Crystal, Symmetry, Theory, Result
BaPdRhSb2, P4/nmm, PET-MAD-S 1.6 (machine-learned potential), cell volume V (10 atoms) 237.0 Å³
TlMgScCl6, P312, hybrid DFT (HSE06), unit-cell volume (Z = 1) 266.6 Å³
AgAlIn3Pt, P4/nmm, DFT (r2SCAN), volume of the conventional unit cell (12 atoms) 258.0 Å³; volume per atom 21.50 Å³
LiGaNbN3, P21, DFT (r2SCAN), unit cell volume 293.3 Å³; number of formula units Z 4
Al4AsN2P, Pm, DFT (PBEsol), volume of the unit cell 123.2 Å³; number of formula units Z 1; volume per atom 15.40 Å³
Fe7N2Sn, I-42m, DFT (r2SCAN), unit cell volume (20 atoms) 231.4 Å³; volume per atom 11.57 Å³
Na2O4RhZn, P2/c, hybrid DFT (HSE06), volume of the conventional unit cell 172.3 Å³; number of atoms in the cell 16
InN3Sc2, P-3m1, rSCAN, unit cell volume (Z = 1) 70.91 Å³; volume per atom 11.82 Å³
Cs4IrO4, C2/m, DFT (PBEsol), volume of the unit cell (18 atoms) 431.4 Å³
ReS4Ti, P-6m2, PBE+D3(BJ), unit-cell volume (6 atoms) 105.7 Å³
LiSr3AuO6, R-3c, DFT (r2SCAN), conventional cell volume (hexagonal axes) 905.5 Å³; number of atoms in the cell 66
Cs2F6LiRh, Fm-3m, DFT (PBEsol), volume of the unit cell 613.3 Å³; number of formula units Z 4
CLaN2O2Y, P3m1, vdW-DF-cx, cell volume V 106.2 Å³; number of formula units Z 1
Ba2Bi2O5, Pnma, DFT (r2SCAN), volume of the conventional unit cell (36 atoms) 775.4 Å³
HgMg4Se2Te3, R3m, MACE-MPA-0+D3(BJ) (machine-learned potential), unit cell volume (hexagonal axes) 921.1 Å³; number of formula units Z 3
LiN3, R-3m, PET-MAD-S 1.6 (machine-learned potential), cell volume V (hexagonal axes) 130.4 Å³; number of atoms in the cell 12